First-principles data

Ca on 3C-SiC(001)
functional: r²SCAN with HSE06 band edges
remark: this method failed its lab check
n-type Schottky barrier: 0.51 eV
p-type Schottky barrier: 1.71 eV

B20 RuGe (P213)
functional: BLYP
calculated HOMO-LUMO gap: 0.111 eV

C8H16Br2S2Se (C2/c)
functional: r²SCAN+rVV10
E(VB) − E(VB−1): 0.00 eV

Ga3Al2 (Fdd2, no. 43)
functional: r²SCAN
colour parameter L*: 96
a* value: 0.00
colour coordinate b*: 0.00
CIELAB chroma: 0.00

Nd3NbO7 (Pnma), at 300 K
functional: r²SCAN
100 × F_cubic/F_harmonic at classical thermal displacements: 15
percentage of the inverse lifetime of heat-carrying phonons due to four-phonon collisions: 12
percentage of κ_lat carried by phonon coherences: 25

TiAuGa (P63/mmc, no. 194)
functional: r²SCAN
net magnetization: 0.00 Bohr magnetons per atom

ScSe (scandium monoselenide) (P63/mmc, no. 194), (11-20) facet, d_slab = 7.5 Å
functional: GGA-PBEsol
near-Fermi-level density of states (DOS, window half-width ≈ 0.4 eV): 0.835 states/eV per atom

LaSb3O9 (Cmcm, no. 63), Mg incorporated on the La sublattice
functional: r²SCAN with HSE06 band edges
remark: further charges may be stable
zero-phonon energy for electron capture at a centre of charge 0: 2.54 eV
Franck–Condon relaxation energy on electron trapping by the 0 charge state: 1.20 eV
⟨ħω⟩ (e⁻ capture, initial q = 0): 63 meV
lower limit of the Huang-Rhys parameter for electron capture at q = 0: 19.1
classical NMP barrier (e⁻ capture, initial charge state 0): 0.38 eV
free-to-bound emission peak (radiative electron capture, initial q = 0): 1.34 eV

Pd2Au3 (P-3m1, no. 164)
functional: r²SCAN
modulus of elasticity in shear: 35 GPa
Young's modulus E: 98 GPa

rock-salt barium polonide
functional: HSE06+D3
net magnetization: 0.00 Bohr magnetons per atom

ScIrSi3 (I4mm, no. 107)
functional: r²SCAN
Vzz(Sc): 1.34 ×10²¹ V/m²
Sc-site field-gradient asymmetry parameter: 0.00
magnitude of e²qQ/h at the Sc site: 7.14 MHz
highest Sc NQR frequency: 1.53 MHz

TmAl26B54 (P6/mmm, no. 191)
functional: r²SCAN
formation energy from the elements: -0.06 eV per atom